{"formula": "orthorhombic Ga2 N4 Sn1 Zn1", "sg": "Pmm2, No. 25", "xc": "r²SCAN", "remark": "without LO-TO splitting", "top zone-centre optical mode [cm^-1]": 693}
{"formula": "tetragonal Al4 Ru5 W1", "sg": "P4/mmm, No. 123", "xc": "GGA-PBEsol", "remark": "without LO-TO splitting", "top zone-centre optical mode [cm^-1]": 347}
{"formula": "rhombohedral Ca1 Cl6 Cr1", "sg": "R-3, No. 148", "xc": "GGA-PBEsol", "remark": "without LO-TO splitting", "top zone-centre optical mode [cm^-1]": 317}
{"formula": "Sr4In2N", "sg": "I41/amd", "xc": "r²SCAN", "remark": "has imaginary modes; without LO-TO splitting", "top zone-centre optical mode [cm^-1]": 353}
{"formula": "tetragonal tribarium silicate", "sg": "I4/mcm, No. 140", "xc": "r²SCAN", "remark": "without LO-TO splitting", "top zone-centre optical mode [cm^-1]": 899}
{"formula": "tetragonal Br5 Cl1 Cs2 Si1", "sg": "I4mm, No. 107", "xc": "r²SCAN", "remark": "without LO-TO splitting", "top zone-centre optical mode [cm^-1]": 380}
{"formula": "trigonal Mo1 Se2 Ta1 Te2", "sg": "P3m1, No. 156", "xc": "rVV10", "remark": "without LO-TO splitting", "top zone-centre optical mode [cm^-1]": 292}
{"formula": "tetragonal Al1 Nb1 Pt1 Ru1", "sg": "I-4m2, No. 119", "xc": "HSE", "remark": "without LO-TO splitting", "top zone-centre optical mode [cm^-1]": 324}
{"formula": "cubic Ir3 W1", "sg": "Pm-3m, No. 221", "xc": "HSE", "remark": "without LO-TO splitting", "top zone-centre optical mode [cm^-1]": 172}
{"formula": "CsRbLa2O4", "sg": "P-6m2", "xc": "GGA-PBEsol", "remark": "without LO-TO splitting", "top zone-centre optical mode [cm^-1]": 425}
{"formula": "Na4BaSb2", "sg": "R-3m", "xc": "r²SCAN", "remark": "without LO-TO splitting", "top zone-centre optical mode [cm^-1]": 201}
{"formula": "trigonal Bi2 O9 Ti3", "sg": "P3c1, No. 158", "xc": "r2SCANh", "remark": "without LO-TO splitting", "top zone-centre optical mode [cm^-1]": 859}